| Formula | Space group | Theory | Remark | Result |
|---|---|---|---|---|
| Ag2TiSc | Pmma | PBEsol | doubtful; another spin order may be lower | net moment per formula unit 0.88 μB |
| K2ZnNp3O12 | C2/m | r2SCAN | - | total magnetic moment 1.00 μB/formula unit |